Computed values

- CaLaCu2O4 in I4/mmm: r2SCAN meta-GGA unit cell volume (Z = 2) 202.6 Å³, volume per atom 12.66 Å³
- LaPt3Au9 in C2/m: r2SCAN meta-GGA unit cell volume 487.8 Å³, number of atoms in the cell 26